crystal & space group & case & method & remark & result \\
\hline
Y$_{2}$C(10-14) on top of WO$_{3}$(001) & - & - & r2SCAN+rVV10 & this method failed a lab check: work of separation & interfacial work of separation 4.61 J m⁻² \\
cubic double perovskite Ba$_{2}$ZnWO$_{6}$ & - & - & r2SCAN meta-GGA & - & calculated E$_{g}$ 3.43 eV \\
InGaAlP$_{3}$ & Pm & germanium substituting for gallium (site 1 of 2), 1 in every 4 substituted & r2SCAN meta-GGA & - & substitution energy E$_{sub}$ 1.75 eV \\
Zr$_{2}$Si & I4/mcm & cell parameters taken from Zr$_{2}$Ge & HISS & - & wavenumber of the lowest-lying optical phonon at the Brillouin zone centre (negative if imaginary) 144.4 cm-1 \\
Ag2CdGeS4 & Pna21 & - & r2SCAN meta-GGA & - & formation enthalpy -0.45 eV atom⁻¹ \\
Sr$_{2}$CoSi$_{2}$O$_{7}$ & P-42$_{1}$m & (101) surface, outermost layer O (out of 3 O), subsurface Sr, 2 O (out of 3 O) and Si & r2SCAN+U & - & sphere-integrated magnetisation of the outermost cobalt atoms 2.43 μB \\
Fr$_{2}$CdSe$_{2}$ & Ibam & gallium substituting for cadmium, 1 in every 6 substituted & r2SCAN+D4 & doubtful: the moment doesn't fit the electron count, so bands are partly filled on this k-mesh & M$_{tot}$ per cell 0.889 μB; largest local magnetic moment (spin contribution) 0.202 μB \\
Ag$_{3}$Ni$_{2}$O$_{4}$ & P6$_{3}$/mmc & - & r2SCAN+U & - & net magnetization 0.00 Bohr magnetons per atom \\
YZrIrO$_{6}$ & P-31c & - & r2SCAN meta-GGA & - & in-plane (ab) hole effective mass 6.7 mₑ; hole effective mass along c 5.5 mₑ \\
YPtZn & Pnma & - & r2SCAN meta-GGA & - & N(E$_{F}$) including spin-orbit coupling 0.49 per eV per atom; E$_{coh}$ with spin-orbit coupling 4.59 eV atom⁻¹ \\
YHS & P-6m2 & - & r2SCAN meta-GGA & - & V/N 15.2 Å³/atom \\
Zr$_{3}$O$_{7}$ & P-1 & - & r2SCAN+rVV10 & - & calculated E$_{g}$ 1.98 eV \\
SrCa$_{2}$F$_{7}$ & C2/m & - & HSE06 hybrid DFT & - & size of the largest magnetic moment inside any fluorine atomic sphere 0.61 μB \\
Y$_{4}$BiAs$_{2}$Se & P2/m & - & r2SCAN+rVV10 & metallic, and in good metals electrons carry most of the heat & B/G 1.52; longitudinal speed of sound 4.77 km/s; transverse speed of sound 2.82 km/s; average elastic wave velocity v$_{m}$ 3.13 km/s; θ$_{Debye}$ 315 K; minimum lattice thermal conductivity κ$_{min}$ 0.66 W/m-K \\
K$_{2}$PuCl$_{4}$F$_{2}$ & C2/m & - & r2SCAN+rVV10 & - & E$_{hull}$ 40 meV/atom; cohesive energy 4.09 eV atom⁻¹; ρ$_{calc}$ 3.81 g cm⁻³; formation energy with SOC -2.710 eV atom⁻¹ \\
Ag$_{2}$Al$_{2}$Se$_{3}$S & C2 & - & r2SCAN meta-GGA & - & calculated minimum direct energy gap 1.96 eV \\
Hf$_{5}$RhIr$_{4}$ & P4/mmm & - & MACE-MPA-0 (machine-learned potential) & - & bulk modulus K 164 GPa \\
RbBeRhSe$_{3}$ & Cmcm & - & r2SCAN shifted to the HSE06 gap & - & long-wavelength refractive index 3.29; electronic contribution to the dielectric constant 10.9; n at 589 nm 3.36; double refraction at long wavelengths 1.495; Δn(589 nm) 0.265; direct-transition absorption onset at α = 1 × 10⁴ cm⁻¹ 1.02 eV \\
InGaZnO$_{4}$ & P2/m & aluminum substituting for gallium paired with a missing gallium atom, ordered alloy & r2SCAN meta-GGA & Al_Ga–v_Ga can rearrange into a lower defect; v_Ga can rearrange into a lower defect & association energy for Al$_{\mathrm{Ga}}^{0}$ + v$_{\mathrm{Ga}}^{3-}$ → (Al$_{\mathrm{Ga}}$–v$_{\mathrm{Ga}}$)$^{3-}$ (> 0 is attractive) 0.04 eV \\
HfMn$_{2}$Co$_{2}$Zn & Imm2 & superlattice, 1/1 stacking & PBEsol+DMFT & not the ground state & maximum PM-phase persistent d-shell moment 1.401 μB; largest instantaneous d-shell magnetic moment 2.361 μB; quasiparticle mass enhancement factor m*/m$_{b}$ 2.601 \\
ZrTa2WC4 & C2/m & - & SevenNet-l3i5 (machine-learned potential) & - & wavenumber of the lowest-lying optical phonon at the Brillouin zone centre (negative if imaginary) 58.03 cm-1 \\
K$_{2}$NiBr$_{2}$Cl$_{4}$ & I4/mmm & - & r2SCAN+U+rVV10 & - & ⟨V$_{Bader}$⟩(K) 20.6 Å3; ⟨V$_{Bader}$⟩(Ni) 8.7 Å3; ⟨V$_{Bader}$⟩(Br) 31.9 Å3; ⟨V$_{Bader}$⟩(Cl) 27.9 Å3 \\
BSi$_{2}$P & I-42d & pressure: 4 GPa & r2SCAN meta-GGA & - & V/N 14.8 Å³/atom \\
Hg3Mg5S7Se & P3m1 & - & PET-MAD-S 1.6 (machine-learned potential) & - & bulk modulus K 55 GPa \\